Sc<sub>3</sub>InO<sub>6</sub> (space group Cm) by PBEsol → unit-cell volume (Z = 2) 245.4 Å³